Calculated properties

r²SCAN+rVV10 predicts that U2Cs2S5 [Cmce] has a largest spin magnetic moment in an atom-centered sphere of 1.87 Bohr magnetons and an energy of the most stable non-altermagnetic spin configuration with respect to the most stable altermagnetic one of -7.2 meV per magnetic atom.